## chalcopyrite CdSiAs2
the relaxation of a second structure type (r²SCAN) results
DFT bandgap difference (α-NaFeO2 type minus original structure): -1.09 eV
V(α-NaFeO2 type)/V(original phase) − 1: -18.0 %